{"compound": "CaAgGa2Al2", "space_group": "P-3m1", "method": "DFT (r2SCAN)", "energy above hull [meV/atom]": 124, "cohesive energy [eV/atom]": 3.19, "states at Fermi level [per eV per atom]": 0.29, "unenhanced Sommerfeld coefficient [mJ/(mol K²)]": 4.14, "density [g/cm³]": 4.89}
{"compound": "Pr2Co6Al19", "space_group": "C2/m", "method": "DFT (r2SCAN)", "energy above hull [meV/atom]": 0.0, "states at Fermi level [per eV per atom]": 0.26, "unenhanced Sommerfeld coefficient [mJ/(mol K²)]": 16.2, "density [g/cm³]": 4.56}
{"compound": "Zr5Ru4Rh", "space_group": "P4/mmm", "method": "DFT (r2SCAN)", "energy above hull [meV/atom]": 16, "cohesive energy [eV/atom]": 6.64, "states at Fermi level [per eV per atom]": 0.37, "unenhanced Sommerfeld coefficient [mJ/(mol K²)]": 8.6, "density [g/cm³]": 9.21}
{"compound": "TiNbN", "space_group": "Pmmn", "method": "DFT (r2SCAN)", "energy above hull [meV/atom]": 77, "cohesive energy [eV/atom]": 6.53, "states at Fermi level [per eV per atom]": 0.49, "unenhanced Sommerfeld coefficient [mJ/(mol K²)]": 3.48, "density [g/cm³]": 6.65}
{"compound": "RhPSe", "space_group": "P213", "method": "PET-OMAD-S (machine-learned potential)", "lowest optical phonon at the zone centre (negative if imaginary) [cm⁻¹]": 135.0, "mean linear thermal expansion coefficient at 300 K [10⁻⁶/K]": 7.900, "mean Grüneisen parameter at 300 K": 1.574, "heat capacity at constant pressure at 300 K [J/(mol K)]": 66.78, "entropy at 298.15 K [J/(mol K)]": 73.02}
{"compound": "Fe2Ga3", "space_group": "P-3m1", "method": "PBEsol+DMFT", "electronic heat capacity coefficient γ [mJ/(mol K²)]": 50.40}
{"compound": "Mg5Pt", "space_group": "Cmcm", "method": "DFT (r2SCAN)", "energy above hull [meV/atom]": 79, "cohesive energy [eV/atom]": 2.71, "states at Fermi level [per eV per atom]": 0.38, "unenhanced Sommerfeld coefficient [mJ/(mol K²)]": 5.34, "density [g/cm³]": 4.16, "formation energy with spin-orbit coupling [eV/atom]": -0.320}
{"compound": "Se2S", "space_group": "P2_1", "method": "r2SCAN+rVV10", "isochoric heat capacity (50 K) [J/(mol K)]": 29.1, "isochoric heat capacity (100 K) [J/(mol K)]": 48.6, "isochoric heat capacity (200 K) [J/(mol K)]": 64.5, "isochoric heat capacity (298 K) [J/(mol K)]": 69.6, "isochoric heat capacity (600 K) [J/(mol K)]": 73.5, "isochoric heat capacity (1000 K) [J/(mol K)]": 74.4}
{"compound": "Zr2CoN", "space_group": "Cmcm", "method": "DFT (r2SCAN)", "energy above hull [meV/atom]": 86, "cohesive energy [eV/atom]": 6.27, "states at Fermi level [per eV per atom]": 0.41, "unenhanced Sommerfeld coefficient [mJ/(mol K²)]": 3.84, "density [g/cm³]": 7.36}
{"compound": "Zr6Co5Ir", "space_group": "Cmmm", "method": "DFT (r2SCAN)", "energy above hull [meV/atom]": 0.0, "cohesive energy [eV/atom]": 5.85, "states at Fermi level [per eV per atom]": 0.55, "unenhanced Sommerfeld coefficient [mJ/(mol K²)]": 15.5, "density [g/cm³]": 8.52, "formation energy with spin-orbit coupling [eV/atom]": -0.440}
{"compound": "CrRh4ZnGa2", "space_group": "P4/mmm", "method": "DFT (r2SCAN)", "energy above hull [meV/atom]": 0.0, "cohesive energy [eV/atom]": 4.64, "states at Fermi level [per eV per atom]": 0.62, "unenhanced Sommerfeld coefficient [mJ/(mol K²)]": 11.76, "density [g/cm³]": 10.32}
{"compound": "Mg2HgGe", "space_group": "Fm-3m", "method": "PET-OMAD-S (machine-learned potential)", "lowest optical phonon at the zone centre (negative if imaginary) [cm⁻¹]": 74.86, "mean linear thermal expansion coefficient at 300 K [10⁻⁶/K]": 26.80, "mean Grüneisen parameter at 300 K": 2.072, "heat capacity at constant pressure at 300 K [J/(mol K)]": 101.12, "entropy at 298.15 K [J/(mol K)]": 175.60}
{"compound": "Y2N", "space_group": "P-3m1", "method": "r2SCAN+rVV10", "energy above hull [meV/atom]": 65, "cohesive energy [eV/atom]": 5.79, "states at Fermi level [per eV per atom]": 0.42, "unenhanced Sommerfeld coefficient [mJ/(mol K²)]": 2.97, "density [g/cm³]": 5.07}
{"compound": "K2CdP2O7", "space_group": "C2/c", "method": "DFT (r2SCAN)", "vibrational entropy (50 K) [J/(mol K)]": 25, "vibrational entropy (100 K) [J/(mol K)]": 82, "vibrational entropy (200 K) [J/(mol K)]": 182, "vibrational entropy (298 K) [J/(mol K)]": 260, "vibrational entropy (600 K) [J/(mol K)]": 428, "vibrational entropy (1000 K) [J/(mol K)]": 569}
{"compound": "HfV5Nb2Co4", "space_group": "I4/mmm", "method": "PBEsol+DMFT", "electronic heat capacity coefficient γ [mJ/(mol K²)]": 104.08}
{"compound": "Sc5ZrSb6", "space_group": "C2/m", "method": "r2SCAN+rVV10", "energy above hull [meV/atom]": 9, "cohesive energy [eV/atom]": 4.72, "states at Fermi level [per eV per atom]": 0.25, "unenhanced Sommerfeld coefficient [mJ/(mol K²)]": 7.1, "density [g/cm³]": 5.80, "formation energy with spin-orbit coupling [eV/atom]": -1.073}
{"compound": "CrRhBr6", "space_group": "C2", "method": "r2SCAN+U+rVV10", "vibrational entropy (50 K) [J/(mol K)]": 41.6, "vibrational entropy (100 K) [J/(mol K)]": 112.8, "vibrational entropy (200 K) [J/(mol K)]": 222.4, "vibrational entropy (298 K) [J/(mol K)]": 296.0, "vibrational entropy (600 K) [J/(mol K)]": 431.2, "vibrational entropy (1000 K) [J/(mol K)]": 532.0}
{"compound": "YNbAsO (100) surface", "space_group": "P4/nmm", "system": "5.9 Å film", "method": "PBEsol+DMFT", "electronic heat capacity coefficient γ [mJ/(mol K²)]": 14.272}
{"compound": "Fe2Ni9Pd", "space_group": "P4/mmm", "method": "DFT (r2SCAN)", "energy above hull [meV/atom]": 24, "cohesive energy [eV/atom]": 4.68, "states at Fermi level [per eV per atom]": 0.69, "unenhanced Sommerfeld coefficient [mJ/(mol K²)]": 19.7, "density [g/cm³]": 9.28}
{"compound": "Ca2Ni3Ga5", "space_group": "Ibam", "method": "DFT (r2SCAN)", "energy above hull [meV/atom]": 35, "cohesive energy [eV/atom]": 3.72, "states at Fermi level [per eV per atom]": 0.43, "unenhanced Sommerfeld coefficient [mJ/(mol K²)]": 10.2, "density [g/cm³]": 6.02}
{"compound": "MnH2C6O4S", "space_group": "C2/c", "method": "r2SCAN+rVV10", "isochoric heat capacity (50 K) [J/(mol K)]": 34, "isochoric heat capacity (100 K) [J/(mol K)]": 77, "isochoric heat capacity (200 K) [J/(mol K)]": 134, "isochoric heat capacity (298 K) [J/(mol K)]": 176, "isochoric heat capacity (600 K) [J/(mol K)]": 259, "isochoric heat capacity (1000 K) [J/(mol K)]": 302}
{"compound": "K4MnS4", "space_group": "P4_2/nmc", "method": "r2SCAN+rVV10", "energy above hull [meV/atom]": 57, "cohesive energy [eV/atom]": 3.35, "states at Fermi level [per eV per atom]": 0.19, "unenhanced Sommerfeld coefficient [mJ/(mol K²)]": 4.05, "density [g/cm³]": 2.23}
{"compound": "VSe", "space_group": "P63/mmc", "method": "DFT (r2SCAN)", "vibrational entropy (50 K) [J/(mol K)]": 4.4, "vibrational entropy (100 K) [J/(mol K)]": 18.4, "vibrational entropy (200 K) [J/(mol K)]": 44.2, "vibrational entropy (298 K) [J/(mol K)]": 62.2, "vibrational entropy (600 K) [J/(mol K)]": 96.0, "vibrational entropy (1000 K) [J/(mol K)]": 121.2}
{"compound": "HfSnO4", "space_group": "Cmmm", "method": "DFT (r2SCAN)", "lowest optical phonon at the zone centre (negative if imaginary) [cm⁻¹]": 122.9, "mean linear thermal expansion coefficient at 300 K [10⁻⁶/K]": 2.786, "mean Grüneisen parameter at 300 K": 0.717, "heat capacity at constant pressure at 300 K [J/(mol K)]": 112.86, "entropy at 298.15 K [J/(mol K)]": 112.20}
{"compound": "SrCa12Zn6", "space_group": "Im-3", "method": "DFT (r2SCAN)", "energy above hull [meV/atom]": 54, "cohesive energy [eV/atom]": 1.98, "states at Fermi level [per eV per atom]": 0.76, "unenhanced Sommerfeld coefficient [mJ/(mol K²)]": 34.2, "density [g/cm³]": 2.49}
{"compound": "Hf2Ni3PdAl2", "space_group": "P3m1", "method": "DFT (r2SCAN)", "energy above hull [meV/atom]": 17, "cohesive energy [eV/atom]": 5.43, "states at Fermi level [per eV per atom]": 0.61, "unenhanced Sommerfeld coefficient [mJ/(mol K²)]": 11.44, "density [g/cm³]": 9.67, "formation energy with spin-orbit coupling [eV/atom]": -0.687}
{"compound": "amorphous C38H24B20N18 at 3.118 g/cm³", "method": "r2SCAN+rVV10", "remark": "a learned potential made the glass; the glass is under strong stress", "vibrational entropy at 300 K [k_B per atom]": 0.419, "zero-point energy [meV/atom]": 211}
{"compound": "TbAl3", "space_group": "R-3m", "method": "DFT (r2SCAN)", "energy above hull [meV/atom]": 15, "states at Fermi level [per eV per atom]": 0.27, "unenhanced Sommerfeld coefficient [mJ/(mol K²)]": 2.52, "density [g/cm³]": 5.17, "observed": "TbAl3 (hexagonal): density 5.124 g/cm³ (X-ray density)"}
{"compound": "BaPb2(CO3)2F2", "space_group": "R-3m", "method": "r2SCAN+rVV10", "isochoric heat capacity (50 K) [J/(mol K)]": 77, "isochoric heat capacity (100 K) [J/(mol K)]": 147, "isochoric heat capacity (200 K) [J/(mol K)]": 204, "isochoric heat capacity (298 K) [J/(mol K)]": 234, "isochoric heat capacity (600 K) [J/(mol K)]": 282, "isochoric heat capacity (1000 K) [J/(mol K)]": 306}
{"compound": "RbDy(SO4)2", "space_group": "Pnna", "method": "DFT (r2SCAN)", "isochoric heat capacity (50 K) [J/(mol K)]": 47, "isochoric heat capacity (100 K) [J/(mol K)]": 101, "isochoric heat capacity (200 K) [J/(mol K)]": 161, "isochoric heat capacity (298 K) [J/(mol K)]": 198, "isochoric heat capacity (600 K) [J/(mol K)]": 258, "isochoric heat capacity (1000 K) [J/(mol K)]": 282}
{"compound": "MgGa2Te4", "space_group": "I-42m", "method": "r2SCAN+rVV10", "isochoric heat capacity (50 K) [J/(mol K)]": 73.5, "isochoric heat capacity (100 K) [J/(mol K)]": 124.6, "isochoric heat capacity (200 K) [J/(mol K)]": 158.2, "isochoric heat capacity (298 K) [J/(mol K)]": 166.6, "isochoric heat capacity (600 K) [J/(mol K)]": 172.9, "isochoric heat capacity (1000 K) [J/(mol K)]": 173.6}
{"compound": "Mg5Ag", "space_group": "P4/mmm", "method": "DFT (r2SCAN)", "energy above hull [meV/atom]": 33, "cohesive energy [eV/atom]": 1.96, "states at Fermi level [per eV per atom]": 0.34, "unenhanced Sommerfeld coefficient [mJ/(mol K²)]": 4.86, "density [g/cm³]": 3.02}